Computed values

compound, space group, theory, result
C9H12BrN3O4S, "P-1, no. 2", r2SCAN+rVV10, quadrupole coupling size (Br) 568 MHz; highest NQR line (Br) 285 MHz
MgZrRh4Zn2, P4/mmm, r2SCAN, quadrupole coupling size (Zr) 0.189 MHz; highest NQR line (Zr) 0.057 MHz; field gradient Vzz (Rh) -2.55 ×10²¹ V/m²; field gradient's asymmetry (Rh) 0.67
InAsSe3, "C2/m, no. 12", r2SCAN+rVV10, quadrupole coupling size (As) 106 MHz; highest NQR line (As) 53.2 MHz
Ba2PtAuN, "P4/mmm, no. 123", r2SCAN+rVV10, quadrupole coupling size (N) 0.222 MHz; highest NQR line (N) 0.167 MHz
Hf2TaRu5B2, "P4/mbm, no. 127", r2SCAN, quadrupole coupling size (Ta) 203 MHz; highest NQR line (Ta) 43.5 MHz; field gradient Vzz (B) 0.03 ×10²¹ V/m²
Zr2Nb3W, "R-3m, no. 166", r2SCAN, quadrupole coupling size (Nb) 33.3 MHz; highest NQR line (Nb) 5.28 MHz; field gradient Vzz (W) 15.6 ×10²¹ V/m²; field gradient's asymmetry (W) 0.00
BaCaZn2Si2, P-3m1, r2SCAN, quadrupole coupling size (Ca) 0.075 MHz; highest NQR line (Ca) 0.016 MHz; field gradient Vzz (Zn) 11.7 ×10²¹ V/m²; field gradient's asymmetry (Zn) 0.00; quadrupole coupling size (Zn) 34.4 MHz; highest NQR line (Zn) 10.3 MHz
KTl2AsI6, "R3, no. 146", r2SCAN+rVV10, quadrupole coupling size (As) 2.76 MHz; highest NQR line (As) 1.38 MHz